Compound	Space group	Case	Theory	Remark	Substitution energy [eV]
CdMg3S6Zn2	R3m	substitutional Cl impurity at the S site (Cl(S)) (site 5 of 6), 1 in 18	LDA	doubtful: it includes the strain energy of another functional's geometry	0.91
MgNaSb	P4/nmm	substitutional Te impurity at the Sb site (Te(Sb)), 1 in 16	PET-OMat-S (machine-learned potential)	-	-0.58
6R-S2Ta	R3m	substitutional Te impurity at the S site (Te(S)) (site 1 of 4), 1 in 16	HSE06+D3(BJ)	doubtful: the cells may differ in a second way, such as a distortion that only some of them made, so their differences needn't come from the stated change	1.26
A15 Mo3Si	-	substitutional Ca impurity at the Mo site (Ca(Mo)), 1 in 24	PBEsol	-	2.70
L10 IrV	-	substitutional Pb impurity at the Ir site (Pb(Ir)), 1 in 16	r2SCAN	-	2.19
IrYZn	Cmcm	substitutional Pt impurity at the Ir site (Pt(Ir)), 1 in 12	PBEsol	-	-0.91
A15 GeMo3	Pm-3n	substitutional Hf impurity at the Mo site (Hf(Mo)), 1 in 24	r2SCAN	-	-0.50
Al8Cu2MoW	P312	substitutional In impurity at the Al site (In(Al)) (next to 6 Al, 3 Cu and 3 W), 1 in 24	r2SCAN	-	1.07
Hg2P4SiSn	I-4	substitutional Te impurity at the P site (Te(P)), 1 in 16	HSE06	doubtful	1.14
As2In4PSb	P-4m2	substitutional Se impurity at the P site (Se(P)), 1 in 4	r2SCAN	-	-0.07
Al6P5As	C222	Hg substituting for Al (next to 1 As and 3 P), 1 in 24	r2SCAN	-	2.80
Be2CuGaTe4	I-42m	substitutional Zn impurity at the Ga site (Zn(Ga)), 1 in 4	PET-MAD-S 1.6 (machine-learned potential)	-	-0.05
Cl2GeY2	-	substitutional S impurity at the Cl site (S(Cl)) in a sheet, 1 in 14	HSE06	-	0.92
Ga2S2Te	I4_1md	substitutional As impurity at the Te site (As(Te)), 1 in 6	HSE06	doubtful: it includes the strain energy of another functional's geometry	1.32
rock-salt AsU	-	substitutional Zn impurity at the As site (Zn(As)), 1 in 16	PET-OMat-S (machine-learned potential)	-	3.41
tetradymite-type Sb2SeTe2	-	substitutional Y impurity at the Sb site (Y(Sb)), 1 in 14	PET-OMat-S+D3(BJ) (machine-learned potential)	-	-3.30
Ba2LaO6Ta	R-3	substitutional Hf impurity at the Ba site (Hf(Ba)), 1 in 8	vdW-DF2	-	4.11
Au6CuV	Pmmm	substitutional Pt impurity at the Cu site (Pt(Cu)), 1 in 4	PBEsol	-	0.13
As3CsMg2Zn2	P-4m2	substitutional Sr impurity at the Cs site (Sr(Cs)), 1 in 4	r2SCAN	-	0.57
AuCu2Pd5	I4/mmm	substitutional Ag impurity at the Cu site (Ag(Cu)), 1 in 8	PBEsol	-	0.19
chalcopyrite As2GeMg	-	substitutional Be impurity at the Mg site (Be(Mg)), 1 in 10	LDA	doubtful: it includes the strain energy of another functional's geometry	0.79
Bi2GeSnTe5	R3m	substitutional S impurity at the Te site (S(Te)) (next to 6 Bi), 1 in 20	PET-MAD-S 1.6 (machine-learned potential)	doubtful: it includes the strain energy of another functional's geometry	-0.15
IrSi3Y	I4mm	substitutional As impurity at the Si site (As(Si)) (5-fold site), 1 in 15	PBEsol	-	0.29
AlIn2NP2	P1	substitutional S impurity at the N site (S(N)) (next to 4 In), 1 in 4	WC	doubtful: it includes the strain energy of another functional's geometry	-1.28
Ag3SbS2Se2	C2	Te substituting for S, 1 in 8	r2SCAN	-	0.41
Ru2NiB2	P4/mbm	Co substituting for Ru, 1 in 16	r2SCAN	-	0.44
Ca2Li4MgN6Si2	C2/m	substitutional In impurity at the Si site (In(Si)), 1 in 4	PBEsol	-	6.10
Hf3O4Zr9	R32	substitutional S impurity at the O site (S(O)) (next to 3 Hf and 3 Zr), 1 in 8	r2SCAN+D3(BJ)	-	2.93
CTaTi3	C2/m	substitutional Si impurity at the C site (Si(C)), 1 in 6	vdW-DF2	doubtful: it includes the strain energy of another functional's geometry	2.69
2H-MoS2	P63/mmc	Ge substituting for Mo, 1 in 8	r2SCAN+rVV10	-	5.35
Ga2Ge3N8Zn3	Cmm2	substitutional Pb impurity at the Ga site (Pb(Ga)) (site 1 of 2), 1 in 4	MACE-MPA-0 (machine-learned potential)	-	2.65
GeSc2Se4	I4_1/amd	substitutional Bi impurity at the Ge site (Bi(Ge)), 1 in 4	rSCAN	doubtful: it includes the strain energy of another functional's geometry	0.61